[r²SCAN] Ti-Ga-Al compound Ti3Ga2Al (Cmmm, No. 65): mean Bader basin volume (Ti) = 12.3 Å³, mean Bader basin volume (Ga) = 20.4 Å³, mean Bader basin volume (Al) = 16.2 Å³
[r²SCAN] KTlH2Cl4 (I422, No. 97): mean Bader basin volume (K) = 21.7 Å³, mean Bader basin volume (Tl) = 30.8 Å³, mean Bader basin volume (H) = 2.8 Å³, mean Bader basin volume (Cl) = 33.8 Å³